| crystal | space group | theory | result |
|---|---|---|---|
| Sr₂CrCO₃F₅ | P2₁/c, monoclinic | r2SCAN+U | field gradient Vzz (Cr) 0.59 ×10²¹ V/m²; field gradient's asymmetry (Cr) 0.25; quadrupole coupling size (Cr) 2.15 MHz; highest NQR line (Cr) 1.08 MHz; field gradient Vzz (C) 2.98 ×10²¹ V/m²; field gradient's asymmetry (C) 0.11 |
| Ag5BiTe6 | C2/m | r2SCAN+rVV10 | field gradient Vzz (Bi) 3.42 ×10²¹ V/m²; field gradient's asymmetry (Bi) 1; quadrupole coupling size (Bi) 34.9 MHz; highest NQR line (Bi) 5.31 MHz |
| BaCs₂I₂Cl₂ | I4/mmm, tetragonal | r2SCAN+rVV10 | field gradient Vzz (Cl) 0.97 ×10²¹ V/m²; field gradient's asymmetry (Cl) 0.15; quadrupole coupling size (Cl) 1.91 MHz; highest NQR line (Cl) 0.957 MHz |
| CoYF₆ | C2, monoclinic | r2SCAN+U | field gradient Vzz (Y) -4.05 ×10²¹ V/m²; field gradient's asymmetry (Y) 0.12; field gradient Vzz (Co) 23.1 ×10²¹ V/m²; field gradient's asymmetry (Co) 0.07; quadrupole coupling size (Co) 235 MHz; highest NQR line (Co) 50.3 MHz |
| MnHfSe4 | P2/m | r2SCAN+rVV10 | field gradient Vzz (Mn) 1.59 ×10²¹ V/m²; field gradient's asymmetry (Mn) 0.48; quadrupole coupling size (Mn) 12.7 MHz; highest NQR line (Mn) 3.65 MHz; field gradient Vzz (Hf) -4.20 ×10²¹ V/m²; field gradient's asymmetry (Hf) 0.90 |
| Zr6NiSn2H10 | P-62c | r2SCAN | field gradient Vzz (Ni) -2.70 ×10²¹ V/m²; field gradient's asymmetry (Ni) 0.00; quadrupole coupling size (Ni) 10.6 MHz; highest NQR line (Ni) 5.29 MHz; field gradient Vzz (Sn) 11.2 ×10²¹ V/m²; field gradient's asymmetry (Sn) 0.00 |
| Sn₃ZnRu₂Mg₃ | P6̄2m, hexagonal | r2SCAN | field gradient Vzz (Mg) 1.84 ×10²¹ V/m²; field gradient's asymmetry (Mg) 0.02; quadrupole coupling size (Mg) 8.88 MHz; highest NQR line (Mg) 2.66 MHz; field gradient Vzz (Ru) 7.39 ×10²¹ V/m²; field gradient's asymmetry (Ru) 0.00 |
| Ir₅MoNb₄ | P4/mmm, tetragonal | r2SCAN | field gradient Vzz (Mo) 2.67 ×10²¹ V/m²; field gradient's asymmetry (Mo) 0.00; quadrupole coupling size (Mo) 1.42 MHz; highest NQR line (Mo) 0.425 MHz |
| Ca6PuO8 | Fm-3m | r2SCAN+U | field gradient Vzz (Ca) 1.20 ×10²¹ V/m²; field gradient's asymmetry (Ca) 0.65; quadrupole coupling size (Ca) 1.19 MHz; highest NQR line (Ca) 0.243 MHz; field gradient Vzz (Pu) 0.00 ×10²¹ V/m² |
| GaZnIrCa | C2/m, monoclinic | r2SCAN | field gradient Vzz (Ca) 2.85 ×10²¹ V/m²; field gradient's asymmetry (Ca) 0.92; quadrupole coupling size (Ca) 2.82 MHz; highest NQR line (Ca) 0.549 MHz; field gradient Vzz (Zn) 8.75 ×10²¹ V/m²; field gradient's asymmetry (Zn) 0.49 |
| Cd₂PbCs₂S₄ | C2/m, monoclinic | r2SCAN+rVV10 | field gradient Vzz (Cs) -3.86 ×10²¹ V/m²; field gradient's asymmetry (Cs) 0.32; quadrupole coupling size (Cs) 0.321 MHz; highest NQR line (Cs) 0.068 MHz; field gradient Vzz (Pb) 30.5 ×10²¹ V/m²; field gradient's asymmetry (Pb) 0.07 |
| C₁₂H₂₄N₂O₂ | P2₁/c, monoclinic | r2SCAN+rVV10 | field gradient Vzz (O) 15.5 ×10²¹ V/m²; field gradient's asymmetry (O) 0.91; quadrupole coupling size (O) 9.57 MHz; highest NQR line (O) 2.57 MHz; field gradient Vzz (N) -8.75 ×10²¹ V/m²; field gradient's asymmetry (N) 0.28 |
| Ga₄Cu₂La₃ | C2/m, monoclinic | r2SCAN | field gradient Vzz (Cu) 3.70 ×10²¹ V/m²; field gradient's asymmetry (Cu) 0.07; quadrupole coupling size (Cu) 19.7 MHz; highest NQR line (Cu) 9.86 MHz |
| NpScSr₂O₆ | P2₁/c, monoclinic | r2SCAN+U | field gradient Vzz (Sr) -4.85 ×10²¹ V/m²; field gradient's asymmetry (Sr) 0.35; quadrupole coupling size (Sr) 35.8 MHz; highest NQR line (Sr) 5.90 MHz; field gradient Vzz (Sc) 0.53 ×10²¹ V/m²; field gradient's asymmetry (Sc) 0.18 |
| LaYRh4In2 | P-6m2 | r2SCAN | field gradient Vzz (La) -7.25 ×10²¹ V/m²; field gradient's asymmetry (La) 0.00; quadrupole coupling size (La) 36.1 MHz; highest NQR line (La) 7.74 MHz; field gradient Vzz (Y) -3.79 ×10²¹ V/m²; field gradient's asymmetry (Y) 0.00 |
| Sc₅P₄S | I4/m, tetragonal | r2SCAN | field gradient Vzz (P) -0.39 ×10²¹ V/m²; field gradient's asymmetry (P) 0.21; field gradient Vzz (S) -0.24 ×10²¹ V/m²; field gradient's asymmetry (S) 0.00; quadrupole coupling size (S) 0.400 MHz; highest NQR line (S) 0.200 MHz |